First-principles data

DFT (r2SCAN) run on tetragonal YbFe₂Si₂ in I4/mmm finished: shortest Fe–Si distance = 2.38 angstrom, Si–Si nearest-neighbor distance = 2.38 angstrom, shortest Yb–Si distance = 2.95 angstrom
r2SCAN+rVV10 run on monoclinic C₄H₇N₉ in P2₁/c finished: shortest H–N distance = 1.03 angstrom, shortest C–H distance = 1.09 angstrom, N–N nearest-neighbor distance = 1.31 angstrom, shortest C–N distance = 1.33 angstrom
DFT (r2SCAN) run on Pt2NiGe in P4/mmm finished: shortest Pt–Ge distance = 2.68 angstrom, shortest Pt–Ni distance = 2.68 angstrom
r2SCAN+rVV10 run on CsRbGeTe3 in C2/m finished: shortest Ge–Te distance = 2.53 angstrom, shortest Rb–Te distance = 3.58 angstrom, shortest Cs–Te distance = 3.79 angstrom
r2SCAN+rVV10 run on Rb3Se2S in P-62m finished: S–S nearest-neighbor distance = 2.13 angstrom, Se–Se nearest-neighbor distance = 2.41 angstrom, shortest Rb–S distance = 3.33 angstrom
DFT (r2SCAN) run on monoclinic YZn₂Al₃ in C2/m finished: Zn–Zn nearest-neighbor distance = 2.48 angstrom, shortest Zn–Al distance = 2.56 angstrom, Al–Al nearest-neighbor distance = 2.70 angstrom, shortest Y–Al distance = 3.02 angstrom
r2SCAN+rVV10 run on monoclinic CaIn₂SnTe₄ in P2/m finished: shortest In–Te distance = 3.12 angstrom, shortest Ca–Te distance = 3.15 angstrom, shortest Sn–Te distance = 3.16 angstrom
DFT (r2SCAN) run on orthorhombic Pt₃AgZn₄ in Pmmm finished: shortest Pt–Zn distance = 2.60 angstrom, shortest Ag–Zn distance = 2.66 angstrom
DFT (r2SCAN) run on MgWPd6 in P4/mmm finished: Pd–Pd nearest-neighbor distance = 2.71 angstrom, shortest W–Pd distance = 2.71 angstrom, shortest Mg–Pd distance = 2.76 angstrom
DFT (r2SCAN) run on Hf3TaZn2 in P4/mmm finished: shortest Hf–Zn distance = 2.86 angstrom, shortest Hf–Ta distance = 2.96 angstrom
DFT (r2SCAN) run on orthorhombic LaY₂Mg₃Ir₂Pt in Amm2 finished: shortest Mg–Pt distance = 2.66 angstrom, shortest Mg–Ir distance = 2.77 angstrom, shortest Y–Ir distance = 2.98 angstrom, shortest La–Ir distance = 3.01 angstrom
DFT (r2SCAN) run on monoclinic La₂Ir₂Ga in C2/c finished: shortest Ir–Ga distance = 2.61 angstrom, shortest La–Ir distance = 2.97 angstrom
DFT (r2SCAN) run on Ti2PdP2 in P63/mmc finished: shortest Pd–P distance = 2.22 angstrom, shortest Ti–P distance = 2.53 angstrom
DFT (r2SCAN) run on monoclinic Cd₂PCl₂ in P2₁/c finished: P–P nearest-neighbor distance = 2.19 angstrom, shortest Cd–P distance = 2.48 angstrom, shortest Cd–Cl distance = 2.50 angstrom
DFT (r2SCAN) run on monoclinic CaBiO₂Cl in P2₁/m finished: shortest Bi–O distance = 2.08 angstrom, shortest Ca–O distance = 2.30 angstrom, shortest Ca–Cl distance = 2.80 angstrom
DFT (r2SCAN) run on orthorhombic Li₂HgPb₅ in Cmcm finished: shortest Li–Hg distance = 2.86 angstrom, shortest Hg–Pb distance = 3.10 angstrom, shortest Li–Pb distance = 3.13 angstrom